Computed values

Task: estimate the PET-OMAD-S (machine-learned potential) result for GePb3 in P2/m, No. 10.
Answer: unit cell volume 223.5 Å³ and number of atoms in the cell 8

Task: estimate the PET-OMat-S (machine-learned potential) result for SrCaHfRuO6 in F-43m, No. 216.
Answer: unit cell volume (40 atoms) 520.1 Å³

Task: estimate the PBEsol result for Sr2IrAl2 in C2/m, No. 12.
Answer: unit cell volume 516.6 Å³, number of formula units Z 4 and volume per atom 25.83 Å³

Task: estimate the Stillinger-Weber (force field) result for Cd4HgZnTe6 in P3m1.
Answer: unit cell volume (12 atoms) 394.6 Å³

Task: estimate the PET-OMAD-S (machine-learned potential) result for CuAsSe2 in I-42d, No. 122.
Answer: unit cell volume 378.7 Å³ and number of formula units Z 4

Q: What does r2SCAN+rVV10 give for MoAuAsS in R3m, No. 160?
A: The unit cell volume (hexagonal axes) is 211.2 Å³ and the number of formula units Z is 3.

Q: What does PET-OMat-S+D3(BJ) (machine-learned potential) give for Hg4CdSeTe4 in R3m?
A: The unit cell volume (hexagonal axes, 30 atoms) is 1019 Å³ and the volume per atom is 33.96 Å³.

Q: What does PBEsol give for Zr4CN3 in Pm-3m?
A: The unit cell volume (Z = 1) is 96.35 Å³.

Task: estimate the r2SCAN+rVV10 result for Sr7Bi3O2 in I4/mmm, No. 139.
Answer: unit cell volume 711.1 Å³ and number of formula units Z 2

Q: What does SevenNet-0 (machine-learned potential) give for HfPdGa2 in P4/mmm, No. 123?
A: The unit cell volume is 67.11 Å³, the number of atoms in the cell is 4 and the volume per atom is 16.78 Å³.

Task: estimate the PBEsol result for SrNbPO2 in P4/mmm, No. 123.
Answer: unit cell volume (5 atoms) 81.57 Å³

Q: What does SCAN+rVV10 give for Sc4BP2 in I4/mmm, No. 139?
A: The unit cell volume is 259.5 Å³ and the number of atoms in the cell is 14.

Task: estimate the r2SCAN+rVV10 result for C15H14N2OS2 in P-1, No. 2.
Answer: unit cell volume (Z = 2) 696.3 Å³ and volume per atom 10.24 Å³

Task: estimate the PBEsol result for MgZn2Te3 in P3m1.
Answer: unit cell volume (6 atoms) 178.2 Å³

Q: What does r2SCAN give for Ba2MgAg4Ge3 in P-4m2?
A: The unit cell volume (Z = 1) is 235.9 Å³.

Q: What does AM05 give for Sr2BiTaO6 in Fm-3m, No. 225?
A: The unit cell volume (Z = 4) is 620.4 Å³.

Task: estimate the SevenNet-l3i5 (machine-learned potential) result for CaLa2HfO6 in P21/c, No. 14.
Answer: unit cell volume (Z = 2) 294.2 Å³ and volume per atom 14.71 Å³

Q: What does r2SCAN+rVV10 give for C23H40N2O5 in P1?
A: The unit cell volume (Z = 1) is 596.4 Å³ and the volume per atom is 8.520 Å³.

Q: What does MACE-MPA-0 (machine-learned potential) give for Sc2RhPd in P4/mmm, No. 123?
A: The unit cell volume (Z = 1) is 69.76 Å³ and the volume per atom is 17.44 Å³.

Task: estimate the r2SCANh result for LiAgMgSiS4 in Pc, No. 7.
Answer: unit cell volume (Z = 2) 334.2 Å³

Task: estimate the r2SCAN+rVV10 result for Pt2TeSe4 in P21/m, No. 11.
Answer: unit cell volume (Z = 6) 961.4 Å³

Q: What does optB86b-vdW give for B1 YBi?
A: The unit cell volume is 247.7 Å³, the number of formula units Z is 4 and the volume per atom is 30.96 Å³.

Task: estimate the PBEsol result for Ruddlesden–Popper K2SrTa2O7.
Answer: unit cell volume (24 atoms) 343.3 Å³

Task: estimate the r2SCAN+rVV10 result for PbAl6P6Te2S24 in P1, No. 1.
Answer: unit cell volume (39 atoms) 1000 Å³